First-principles data

Task: estimate the r2SCAN+rVV10 result for V2OCl2 in P-3m1.
Answer: density 3.98 g/cm³ and cohesive energy 4.95 eV/atom